YZr₂Co₉ intermetallic [R-3m, No. 166]; DFT-r2SCAN; magnetisation: 0.81 T; spin polarisation at Fermi level: -51 %
Li2SO4·H2O [P21]; DFT-PBE; formation energy: -1.6 eV/atom [expt.: formation enthalpy = -1736 kJ/mol for Li2SO4(H2O), or -1.799 eV/atom (298.15 K)]